Simulation summary

film of Ge(110) on CuInS2(101), lattice match 2 / r²SCAN+rVV10 with HSE06 band edges / band offset VBM(Ge) − VBM(CuInS2) 0.810 eV / band offset CBM(Ge) − CBM(CuInS2) 0.293 eV
I3Pt in C2/c, #15, Te_I, crystallographic site 8f, atomic coordinates (0.14, 0.1, 0.12) / r²SCAN+rVV10 with HSE06 band edges / no. of unpaired e⁻ (charge +1) 0.00 / no. of unpaired e⁻ (charge 0) 1 / no. of unpaired e⁻ (charge -1) 0.00
Ca6PSSb2 in P21/c, #14 / r²SCAN+rVV10 / Fermi-level density of states g(EF) in the presence of SOC 0.22 per eV per atom
MnPtTaTi in F-43m, #216 / DFT-r2SCAN / softest optical mode frequency at q = 0 (negative if unstable) 116.3 cm-1
BrC7F4N in Pna21, #33 / r²SCAN+rVV10 / E_hull 343 meV/atom / cohesive energy Ec 5.35 eV atom⁻¹ / ρ 2.40 g/cc
Pd17Se15 in Pm-3m, #221 / DFT-r2SCAN / vibrational free energy at 50 K 27 meV/atom / vibrational free energy at 100 K 22 meV/atom / vibrational free energy at 200 K 0.0 meV/atom / vibrational free energy at 298 K -33 meV/atom / vibrational free energy at 600 K -178 meV/atom / vibrational free energy at 1000 K -430 meV/atom
NaCd2GaTe4 in I-42m / r²SCAN+rVV10 shifted to the HSE06 gap / static refractive index n(0) 2.60 / optical dielectric constant 6.75 / refractive index at 589 nm 3.00 / optical birefringence (λ → ∞) 0.021 / optical birefringence at 589 nm 0.053 / direct absorption edge (α = 1 μm⁻¹) 1.97 eV
Sc2SnTe4 in C2/m, #12 / r²SCAN+rVV10 / volume 31.8 Å³ per atom
orthorhombic perovskite LaO3Tm, O_i / r²SCAN with HSE06 band edges / no. of unpaired e⁻ (charge +2) 0.00 / no. of unpaired e⁻ (charge +1) 1 / no. of unpaired e⁻ (charge 0) 0.00 / no. of unpaired e⁻ (charge -2) 0.00
GaO4V2 in I41/amd, #141 / r²SCAN+U / site magnetic moment (max.) 1.83 μ_B / magnetic polarization J 0.00 T / absolute value of the spin polarization at EF 0.00 %
RbYb(SO4)2 in P2/c / r²SCAN shifted to the HSE06 gap / refractive index n for 589 nm light polarised at 22° to the c axis 1.56 / real part of the refractive index for E ∥ b at 589 nm 1.60 / refractive index at 589 nm in a direction 16° from the a axis 1.62
AlGa2MgSr in I-4m2, #119 / DFT-r2SCAN / volume 22.2 Å³ per atom